DFT results

[PBEsol] orthorhombic SrPdF₅ (#71): volume of the conventional unit cell = 235.0 Å³, number of atoms in the cell = 14, volume per atom = 16.79 Å³
[r2SCAN] RbNi18Al12Te2 (P4/mmm): volume of the unit cell (Z = 1) = 446.5 Å³
[vdW-DF2] hexagonal Ti₄AuC₂Sb (#187): volume of the conventional unit cell = 124.6 Å³, number of atoms in the cell = 8, volume per atom = 15.58 Å³
[LDA] orthorhombic GaAlNP (#25): unit cell volume = 59.44 Å³, number of formula units Z = 1